{"compound": "WO3 (001) (P4/nmm) with a LaCd (110) (Pm-3m) overlayer, fit 2", "method": "r²SCAN+rVV10 with HSE06 band edges", "remark": "this method failed a lab check: a barrier's change between two metals on one substrate", "electron barrier [eV]": -0.822, "hole barrier [eV]": 2.49}
{"compound": "Na2FeCl4", "space_group": "Pbam", "method": "HSE", "theoretical least direct gap [eV]": 4.08}
{"compound": "K4BeP2", "space_group": "R-3m", "system": "Ba on K's site, site 6c at 0 0 0.21", "method": "HSE", "remark": "further charges may be stable", "transition level above valence band (+1/0) [eV]": 1.81, "transition level below conduction band (+1/0) [eV]": 0.08}
{"compound": "Co2 Fe1", "space_group": "#164", "method": "r²SCAN", "field gradient Vzz (Fe) [×10²¹ V/m²]": 0.11, "field gradient's asymmetry (Fe)": 0.00}
{"compound": "alpha-calcium pentafluoroaluminate", "method": "r²SCAN", "field gradient Vzz (Ca) [×10²¹ V/m²]": -2.23, "field gradient's asymmetry (Ca)": 0.73, "quadrupole coupling size (Ca) [MHz]": 2.20, "highest NQR line (Ca) [MHz]": 0.445, "field gradient Vzz (Al) [×10²¹ V/m²]": 2.37, "field gradient's asymmetry (Al)": 0.90}
{"compound": "Fe15 Ge1", "space_group": "#65", "method": "r²SCAN", "formation energy [eV/atom]": -0.03}
{"compound": "F5 Fr1 Hg1", "space_group": "#74", "method": "HSE", "theoretical least direct gap [eV]": 0.84}
{"compound": "RhIr5B4", "space_group": "C2/m", "system": "(20-1) surface, ending in half a plane of Rh over IrB", "method": "r²SCAN", "outer atoms move out from slab middle (Rh) [Å]": -0.30}
{"compound": "Ba1 Cs1 F6 Ti1", "space_group": "#74", "method": "HSE", "theoretical least direct gap [eV]": 3.18}
{"compound": "fluorite calcium fluoride", "system": "La(Ca)–La(Ca) center", "method": "HSE", "net spin moment (charge +2) [μB]": 0, "net spin moment (charge +1) [μB]": 1}
{"compound": "Ag2 Sn1 Zn1", "space_group": "#123", "method": "r²SCAN", "states at the Fermi level per eV per atom of its element (Ag 4d)": 0.054, "states at the Fermi level per eV per atom of its element (Zn 3d)": 0.007, "states at the Fermi level per eV per atom of its element (Sn 5s)": 0.063, "states at the Fermi level per eV per atom of its element (Sn 5p)": 0.51}
{"compound": "Cs3Rb2TlCl6", "space_group": "C2/m", "method": "r²SCAN+rVV10", "shear modulus [GPa]": 7.2, "Young's modulus [GPa]": 19.0, "Poisson ratio": 0.33, "density [g/cm³]": 3.64, "hydrostatic bulk modulus [GPa]": 18.2, "universal anisotropy index": 5.5}
{"compound": "Ba2 In1 Sb1 Se5", "space_group": "#36", "system": "In(Sb) defect", "method": "HSE", "remark": "further charges may be stable; By its imaginary polar vibration the perfect crystal would distort at 0 K, and these numbers are for the undistorted form", "transition level above valence band (0/-2) [eV]": 1.39, "transition level below conduction band (0/-2) [eV]": 0.09}
{"compound": "NaTl2USe4", "space_group": "P2/m", "method": "r²SCAN+rVV10", "mean Bader basin volume (Na) [Å³]": 9.3, "mean Bader basin volume (Tl) [Å³]": 30.6, "mean Bader basin volume (U) [Å³]": 20.2, "mean Bader basin volume (Se) [Å³]": 34.2}
{"compound": "Fe1 O1 Pd1 Te1", "space_group": "#129", "system": "uniaxial strain ∥ [110]: -1.5%", "method": "GGA-PBEsol", "theoretical band gap [eV]": 0.00}
{"compound": "F6 Pb1 Pu1", "space_group": "#166", "method": "r²SCAN+U", "magnetisation [T]": 0.24}
{"compound": "Co1 Ni3 Sc6 Zn2", "space_group": "#107", "method": "optB86b-vdW", "density of states within about 0.4 eV of the Fermi level [states/eV per atom]": 0.721}
{"compound": "C10H21NO7Zn", "space_group": "P-1", "method": "r²SCAN+rVV10", "field gradient Vzz (N) [×10²¹ V/m²]": -8.65, "field gradient's asymmetry (N)": 0.03, "quadrupole coupling size (N) [MHz]": 4.27, "highest NQR line (N) [MHz]": 3.23, "field gradient Vzz (Zn) [×10²¹ V/m²]": -4.16, "field gradient's asymmetry (Zn)": 0.36}
{"compound": "LiLaW2O8", "space_group": "P-1", "method": "r²SCAN", "quadrupole coupling size (La) [MHz]": 35.7, "highest NQR line (La) [MHz]": 7.40}
{"compound": "ordered Hg0.5Cd0.5Te", "space_group": "#156", "system": "Te(Hg) defect", "method": "r²SCAN+rVV10 with HSE06 band edges", "remark": "further charges may be stable", "zero phonon line (electron capture at charge +1) [eV]": 0.39, "relaxation energy (electron capture at charge +1) [eV]": 0.36, "mean phonon energy (electron capture at charge +1) [meV]": 12, "classical barrier to nonradiative capture (electron capture at charge +1) [eV]": 0.00}
{"compound": "Mo2 Si6 Ta1", "space_group": "#21", "method": "r²SCAN", "interband ε2 (0.5 eV)": 21, "interband ε2 (0.75 eV)": 14, "interband ε2 (1 eV)": 7.2, "interband ε2 (1.25 eV)": 6.7, "interband ε2 (1.5 eV)": 14, "interband ε2 (2 eV)": 22}
{"compound": "Cu1 Ti2", "space_group": "#139", "method": "r²SCAN", "phonon-limited resistivity at 300 K [μΩ cm]": 26.0}
{"compound": "Fe1 Hf2 Mn1 Ru4", "space_group": "#139", "system": "using the Ta2MnFeRu4 cell parameters", "method": "HSE", "density of states within about 0.2 eV of the Fermi level [states/eV per atom]": 0.380, "spin polarisation near the Fermi level [%]": 56.68, "largest spin moment on one atom [μB]": 4.015}
{"compound": "Mg1 O6 Sb1 Sr2", "space_group": "#148", "method": "r²SCAN", "nearest neighbours (Sb–O) [Å]": 1.97, "nearest neighbours (Mg–O) [Å]": 2.05, "nearest neighbours (Sr–O) [Å]": 2.65}
{"compound": "Ag3TaS4", "space_group": "P-43m", "system": "temperature: 600, carriers: electrons, doping: 19", "method": "r²SCAN", "mobility of electrons at 600 K by AMSET along the second-best axis [cm²/(V s)]": 24, "share of polar phonons in the pure crystal's scattering of electrons at 600 K [%]": 83, "rate at which polar phonons scatter electrons in the pure crystal at 600 K [per ps]": 56.2, "mobility with 10¹⁹ electrons per cm³ at 600 K by AMSET [cm²/(V s)]": 11, "conductivity with 10¹⁹ electrons per cm³ at 600 K by AMSET [S/cm]": 18, "peak power factor with electrons at 600 K by AMSET along the best axis [μW/(cm K²)]": 5.5}
{"compound": "Ag3 Mn1 Se4", "space_group": "#121", "system": "AFM, alternating (101) planes", "method": "GGA-PBEsol", "net magnetic moment [μB/atom]": 0.00}
{"compound": "K3 Np1 Sc3 Te8", "space_group": "#166", "method": "r²SCAN+rVV10", "energy above hull [meV/atom]": 29, "cohesive energy [eV/atom]": 4.09, "density [g/cm³]": 4.88, "formation energy with spin-orbit coupling [eV/atom]": -1.392}
{"compound": "NiPd4Al", "space_group": "Cmmm", "method": "r²SCAN", "remark": "metallic, and in good metals electrons carry most of the heat", "bulk over shear modulus": 2.93, "longitudinal sound speed [km/s]": 5.03, "transverse sound speed [km/s]": 2.44, "mean sound speed [km/s]": 2.74, "Debye temperature [K]": 339, "minimum lattice thermal conductivity [W/(m K)]": 0.95}
{"compound": "Ag1 Bi1 Sr2", "space_group": "#123", "method": "r²SCAN+rVV10", "unscreened plasma energy of free electrons [eV]": 3.07, "least unscreened plasma energy over polarisations [eV]": 2.20, "lowest plasmon [eV]": 10.52, "plasmonic quality −ε1/ε2 at 633 nm": 0.09, "sunlight absorbed by an opaque piece [%]": 51, "daylight through a 10 nm film [%]": 37}
{"compound": "Ag2 Cs2 Te4 Zr1", "space_group": "#21", "method": "r²SCAN+rVV10", "rms displacement along one axis at 0 K (Cs) [Å]": 0.051, "rms displacement along one axis at 0 K (Ag) [Å]": 0.050, "rms displacement along one axis at 0 K (Zr) [Å]": 0.039, "rms displacement along one axis at 0 K (Te) [Å]": 0.043}
{"compound": "Ag2 Se3 Si1", "space_group": "#14", "system": "hole-type charge carriers", "method": "r²SCAN+SOC", "remark": "The undoped crystal's own electrons and holes change the coefficient by 10 μV/K or more up to 10¹⁸ per cm³ at 900 K, and the second set's often at heavier doping and lower temperature too. Those values hang on the gap, and on giving electrons and holes the same relaxation time. r2SCAN usually makes a gap too narrow. HSE06 gives these bands a gap of 1.68 eV", "Seebeck coefficient at 600 K (doping 1e+18 per cm³) [μV/K]": 691, "Seebeck coefficient at 600 K (doping 1e+19 per cm³) [μV/K]": 492, "Seebeck coefficient at 600 K (doping 1e+20 per cm³) [μV/K]": 297, "Seebeck coefficient at 600 K (doping 1e+21 per cm³) [μV/K]": 115}
{"compound": "La2Zn4InSi3", "space_group": "P-4m2", "method": "r²SCAN", "unscreened plasma energy of free electrons [eV]": 3.93, "least unscreened plasma energy over polarisations [eV]": 2.64, "lowest plasmon [eV]": 13.66, "sunlight absorbed by an opaque piece [%]": 40, "daylight through a 10 nm film [%]": 18, "width of hyperbolic range [eV]": 0.00}